DFT results

orthorhombic NiRh2Pt5 (space group #69)
functional: r2SCAN
Ni magnetic moment: 1.12 Bohr magnetons
Rh magnetic moment: 1.07 Bohr magnetons

monoclinic KBaBP2O8 (space group #9)
functional: r2SCAN shifted to the HSE06 gap
long-wavelength refractive index: 1.58
optical permittivity ε_opt: 2.49
RI at 589 nm: 1.59
birefringence in the long-wavelength limit: 0.017
Δn at 589 nm: 0.017
Abbe number: 81

cubic ordered Zn0.75Cd0.25 (space group #221)
functional: r2SCAN
average volume per atom: 16.3 Å^3/atom

orthorhombic Sr3Fe2O5 (space group #71)
functional: r2SCAN+U and HSE06
frequency of the highest polar LO mode: 651 1/cm

monoclinic Y6NiSe5 (space group #12)
functional: r2SCAN
product of resistivity and electron mean free path along the least favourable axis: 86.6 ×10⁻¹⁶ Ω m²

trigonal TlPtAsO6(11-20) (space group #149), film 10.2 angstroms in thickness
functional: r2SCAN
surface electron affinity: 6.70 eV

Ca2MnAlO5 (space group Ima2)
functional: r2SCAN
spontaneous magnetization: 0.43 T
spin polarization at the Fermi level: 100 %

Sr5Te3SSe (space group Cm)
functional: r2SCAN
remark: doubtful
electron effective mass: 0.38 m0

ScCo4Al (space group F-43m)
functional: r2SCAN
Sc magnetic moment: -0.31 Bohr magnetons
Co magnetic moment: 1.73 Bohr magnetons
Al magnetic moment: -0.03 Bohr magnetons

AgGaO2 (space group Pna21)
functional: HSE06
calculated direct gap Eg^dir: 1.94 eV
calculated Eg^SOC: 1.78 eV
measured: band gap 2.1 eV (β), band gap 2.18 eV (β, cristobalite structure)

Ti3InN(110)/ZnGeAs2(101)
functional: r2SCAN+rVV10
remark: this method failed a lab check: work of separation
interface separation energy: 3.23 J/m2

orthorhombic ZrAgGaAl (space group #47)
functional: r2SCAN
average volume per atom: 17.6 Å^3/atom

orthorhombic RbZnScSe3 (space group #63)
functional: r2SCAN+rVV10
ΔHf: -1.54 eV/atom

monoclinic Sc2Ta3C4 (space group #12)
functional: r2SCAN
free-carrier plasma energy without interband screening: 3.64 eV
minimum unscreened ħω_p over polarizations: 2.92 eV
lowest volume plasmon energy Ep: 21.30 eV
solar absorptance αs (opaque): 49 %
visible light transmittance of a 10 nm film: 34 %
hyperbolic window width: 0.00 eV

orthorhombic Se (space group #20)
functional: DD-RSH-CAM
calculated band gap Eg: 1.53 eV
measured: Se (P3121): band gap 1.8 eV (298 K)

monoclinic TeSeI2 (space group #8)
functional: r2SCAN+rVV10
hole effective mass along a direction 12° from [10−1]: 0.24 m0
b-axis hole effective mass: 1.8 m0
hole effective mass along a direction 26° from [101]: 2.4 m0